Simulation summary

We ran r2SCAN on Al2Fe2YB (P4/mmm, #123) and found that its bulk modulus is 108 GPa. When scandium aluminate perovskite is calculated with vdW-DF3-opt2, the bulk modulus is 217 GPa. In the lab, it shows a bulk modulus of 218 GPa (orthorhombic perovskite, 298 K). We ran r2SCAN on Mn4Ti5 (P-3m1, #164) and found that its bulk modulus is 78 GPa. When YNiAl (P-62m) is calculated with r2SCAN, the bulk modulus is 99 GPa. When C6H6Li2O6 (C2/m) is calculated with r2SCAN+rVV10, the bulk modulus is 40 GPa. We ran r2SCAN on AlCuZr (Imma, #74) and found that its bulk modulus is 127 GPa. We ran r2SCAN+rVV10 on CdI2-type SiS2 (P-3m1) and found that its bulk modulus is 46 GPa. We ran SevenNet-l3i5 (machine-learned potential) on Au2RhNb2 (Immm, #71) and found that its bulk modulus is 195 GPa. When Sc5Mn2C7 (Cmmm) is calculated with r2SCAN, the bulk modulus is 130 GPa. When Pd4Mg5Sc (P4/mmm, #123) is calculated with r2SCAN, the bulk modulus is 83 GPa. We ran MACE-MPA-0 (machine-learned potential) on GaCa2AgTe4 (I-42m, #121) and found that its bulk modulus is 30 GPa. When ordered Hf0.5Ti0.5N (P4/mmm, #123) is calculated with r2SCAN, the bulk modulus is 283 GPa. When CuRh2Ta (Fm-3m, #225) is calculated with r2SCAN, the bulk modulus is 248 GPa. When Zn2Hg2MgS5 (R3m, #160) is calculated with PET-MAD-S 1.6 (machine-learned potential), the bulk modulus is 62 GPa. We ran PBEsol on Pa3ThC4 (Cmmm, #65) and found that its bulk modulus is 168 GPa. We ran r2SCAN+U on V4CrFe3O16 (C2, #5) and found that its bulk modulus is 151 GPa. When InBiOS2 (P4/nmm, #129) is calculated with MACE-MPA-0+D3(BJ) (machine-learned potential), the bulk modulus is 72 GPa. We ran r2SCAN on copper(II) gallate (I4_1/amd, #141) and found that its bulk modulus is 186 GPa. When Bi2OSe2 (P4/nmm, #129) is calculated with r2SCAN+rVV10, the bulk modulus is 65 GPa. We ran r2SCAN+rVV10 on PdBaGe2 (Pmmn, #59) and found that its bulk modulus is 62 GPa. We ran PBEsol on Al3GaIn2Sb6 (P3m1, #156) and found that its bulk modulus is 49 GPa. When C6H9Br2IN2 (P-1) is calculated with r2SCAN+rVV10, the bulk modulus is 12 GPa. When InCsTe2 (I-42d, #122) is calculated with r2SCAN+rVV10, the bulk modulus is 18 GPa. We ran r2SCAN on Rh4Nd4Ge3 (C2/c, #15) and found that its bulk modulus is 107 GPa.